{"compound": "Sm2O2Te", "space_group": "I4/mmm", "system": "at 600 K", "method": "r2SCAN", "κ_L,a [W/m·K]": 3.8, "κ_lat (b axis) [W/m·K]": 3.8, "c-axis phonon thermal conductivity k_ph [W/m·K]": 1.2}